Q: What does r2SCAN+rVV10 give for NiSi(001) on top of rhombohedral MoS2(0001)?
A: The shortest distance across the interface is 2.26 Å and the interfacial dipole energy is -0.161 eV.

Task: estimate the r2SCAN+rVV10 result for SiC2N4(100) on top of YNiSb(110), lattice match 2.
Answer: shortest distance across the interface 1.98 Å

Task: estimate the r2SCAN+rVV10 result for Ag(110) on top of Li3Sb(110), lattice match 2.
Answer: shortest distance across the interface 2.61 Å and interfacial dipole energy 0.366 eV

Q: What does r2SCAN+rVV10 give for P63/mmc La(0001) on I-42d ZnGeAs2(101)?
A: The shortest distance across the interface is 2.82 Å and the interfacial dipole energy is -1.20 eV.

Q: What does r2SCAN+rVV10 give for LuNbO4(22-1) on top of Si(111), lattice match 2?
A: The shortest distance across the interface is 1.70 Å.

Q: What does r2SCAN+rVV10 give for NbP(001) on top of Ru(10-10), lattice match 4?
A: The shortest distance across the interface is 2.28 Å.

Task: estimate the r2SCAN+rVV10 result for Fm-3m Pt(100) on Pnnm FeAs2(101).
Answer: shortest distance across the interface 2.34 Å and interfacial dipole energy 0.95 eV

Task: estimate the r2SCAN+rVV10 result for Co2MnSi(111) on top of LaNbO4(22-1).
Answer: shortest distance across the interface 1.93 Å and interfacial dipole energy 0.46 eV

Task: estimate the r2SCAN+rVV10 result for CoSi(100) on top of TaP(001), lattice match 2.
Answer: shortest distance across the interface 2.35 Å and contact potential difference 0.0451 eV

Q: What does r2SCAN+rVV10 give for Pt2Si3(0001) on top of GaSb(110)?
A: The shortest distance across the interface is 2.46 Å and the interfacial dipole energy is -0.19 eV.

Task: estimate the r2SCAN+rVV10 result for Rh(100) on top of Sr3BiN(100), lattice match 2.
Answer: shortest distance across the interface 2.08 Å and interfacial dipole energy 3.41 eV

Q: What does r2SCAN+rVV10 give for Cr(100) on top of ZnSe2(100)?
A: The shortest distance across the interface is 2.37 Å and the interfacial dipole energy is -0.71 eV.

Task: estimate the r2SCAN+rVV10 result for CoAl(110) on top of Mg2GeO4(110).
Answer: shortest distance across the interface 1.98 Å and interfacial dipole energy -0.00334 eV

Q: What does r2SCAN+rVV10 give for NbRu(101) on top of Cu2HgSiTe4(001)?
A: The shortest distance across the interface is 2.58 Å and the interfacial dipole energy is -0.11 eV.

Q: What does r2SCAN+rVV10 give for Cd(0001) on top of RbLaSe2(0001)?
A: The shortest distance across the interface is 3.50 Å and the interfacial dipole energy is 1.55 eV.

Task: estimate the r2SCAN+rVV10 result for Ti(0001) on top of YF3(010).
Answer: shortest distance across the interface 2.05 Å and interfacial dipole energy 1.22 eV

Task: estimate the r2SCAN+rVV10 result for Hf(0001) on top of Mg2Sn(111).
Answer: shortest distance across the interface 2.83 Å and interfacial dipole energy 1.62 eV

Task: estimate the r2SCAN+rVV10 result for Ti(0001) on top of Ni3Sn4(100).
Answer: shortest distance across the interface 2.38 Å

Task: estimate the r2SCAN+rVV10 result for I4/mmm Hf3Te2(001) on P42/mcm AgTaF6(001).
Answer: shortest distance across the interface 2.80 Å and interfacial dipole energy -1.07 eV

Task: estimate the r2SCAN+rVV10 result for Ti2InN(0001) on top of Zn2SnO4(101) [spinel (111)].
Answer: shortest distance across the interface 2.02 Å and interfacial dipole energy 0.904 eV

Task: estimate the r2SCAN+rVV10 result for Ag(100) on top of SrTiO3(100).
Answer: shortest distance across the interface 2.43 Å and interfacial dipole energy 0.34 eV

Q: What does r2SCAN+rVV10 give for Mg(10-11) on top of cubic CdS(110), lattice match 3?
A: The shortest distance across the interface is 2.48 Å and the interfacial dipole energy is -0.635 eV.

Task: estimate the r2SCAN+rVV10 result for Fd-3m YPt2(100) on P63/mmc LaSeF(10-10).
Answer: shortest distance across the interface 2.14 Å and interfacial dipole energy 0.83 eV

Task: estimate the r2SCAN+rVV10 result for I4/mmm Pt2Si(112) on P63mc ZnO(11-20).
Answer: shortest distance across the interface 1.69 Å and interfacial dipole energy 0.40 eV

Task: estimate the r2SCAN+rVV10 result for MoC(10-10) on top of MgO(100).
Answer: shortest distance across the interface 2.31 Å and interfacial dipole energy 1.33 eV

Task: estimate the r2SCAN+rVV10 result for Ti8C5(01-12) on top of TiN(100).
Answer: shortest distance across the interface 2.06 Å

Q: What does r2SCAN+rVV10 give for ScPt3(100) on top of cubic PbTiO3(100)?
A: The shortest distance across the interface is 2.03 Å and the interfacial dipole energy is 1.81 eV.

Task: estimate the r2SCAN+rVV10 result for Co2Si(001) on top of Te2SO7(110).
Answer: shortest distance across the interface 1.66 Å and interfacial dipole energy -1.04 eV

Task: estimate the r2SCAN+rVV10 result for NbSe2(0001) on top of Ge2As2Te5(0001).
Answer: shortest distance across the interface 3.51 Å and interfacial dipole energy 1.12 eV

Q: What does r2SCAN+rVV10 give for 1T'-MoTe2(001) on top of KO(111)?
A: The shortest distance across the interface is 3.39 Å and the interfacial dipole energy is 2.63 eV.

Q: What does r2SCAN+rVV10 give for Pd(100) on top of MgO(100)?
A: The shortest distance across the interface is 2.29 Å and the interfacial dipole energy is 1.62 eV.

Q: What does r2SCAN+rVV10 give for AlGaN2(010) [wurtzite (10-10)] on top of ZnSiO3(100)?
A: The shortest distance across the interface is 1.92 Å.